Simulation summary

Ni4 Y2 Zn5 in Fmmm, no. 69 by r²SCAN -> real part ε1 of the complex permittivity for 633 nm light -3.4, Im(ε) at 633 nm 15
antiperovskite Ti3InC by r²SCAN -> real part ε1 of the complex permittivity for 633 nm light 13, Im(ε) at 633 nm 18
Ba1 In1 in Cmcm, no. 63 by r²SCAN -> real part ε1 of the complex permittivity for 633 nm light 3.9, Im(ε) at 633 nm 19
MgPt4 in I4/m by r²SCAN -> real part ε1 of the complex permittivity for 633 nm light -5.5, Im(ε) at 633 nm 35
Rh5 Sc2 Si2 Zr1 in P4/mbm, no. 127 by r²SCAN -> real part ε1 of the complex permittivity for 633 nm light 5.1, Im(ε) at 633 nm 15
Au3 Ca2 Y1 in Cmmm, no. 65 by r²SCAN -> real part ε1 of the complex permittivity for 633 nm light -7.3, Im(ε) at 633 nm 4.4
Ag2 Ba3 Ga4 in C2/m, no. 12 by r²SCAN -> real part ε1 of the complex permittivity for 633 nm light -6.0, Im(ε) at 633 nm 11
Ba5 Ge4 in C2/m, no. 12 by r²SCAN -> real part ε1 of the complex permittivity for 633 nm light 5.8, Im(ε) at 633 nm 15
Ta4NbMn in P4/mmm by r²SCAN -> real part ε1 of the complex permittivity for 633 nm light -1.4, Im(ε) at 633 nm 24
Bi1 C2 S1 Ti4 in P-6m2, no. 187 by r²SCAN -> real part ε1 of the complex permittivity for 633 nm light -1.1, Im(ε) at 633 nm 18
Au3 Cu4 Ni1 in I4/mmm, no. 139 by r²SCAN -> real part ε1 of the complex permittivity for 633 nm light -13, Im(ε) at 633 nm 15
Ta2 V1 in Cmcm, no. 63 by r²SCAN -> real part ε1 of the complex permittivity for 633 nm light 7.0, Im(ε) at 633 nm 36
In5 Ir1 Sr1 in P4/mmm, no. 123 by r²SCAN -> real part ε1 of the complex permittivity for 633 nm light -7.0, Im(ε) at 633 nm 22
Ga3 Ge1 Zr4 in Pmm2, no. 25 by r²SCAN -> real part ε1 of the complex permittivity for 633 nm light 5.4, Im(ε) at 633 nm 17
Ge2 La1 Rh1 in Immm, no. 71 by r²SCAN -> real part ε1 of the complex permittivity for 633 nm light 6.2, Im(ε) at 633 nm 16
Ag5 Cl8 Li1 in I-4, no. 82 by r²SCAN -> real part ε1 of the complex permittivity for 633 nm light 1.6, Im(ε) at 633 nm 1.1